Calculated properties

With SevenNet-0 (machine-learned potential), we obtain for Pb2ZrNbO6 [R3m] (remark: without LO-TO splitting) a highest optical phonon frequency at Γ of 671 1/cm.
With r²SCAN+U, we obtain for monoclinic FeInGaF6 [C2, No. 5] (remark: without LO-TO splitting) a highest optical phonon frequency at Γ of 510 1/cm.